Simulation summary

molybdic oxide-II; r2SCAN+rVV10; total spin moment per formula unit 0.00 μB
BaPbScTiO6 [F-43m]; r²SCAN (remark: doubtful; another spin order may be lower); total magnetic moment per formula unit 1.0 μB
Ag2Cu3F8 [C2/m]; HSE12s; total spin moment 3.00 μB per formula unit
Be2MgTe3 [Cc]; r2SCAN+rVV10; magnetic moment 0.00 μB/formula unit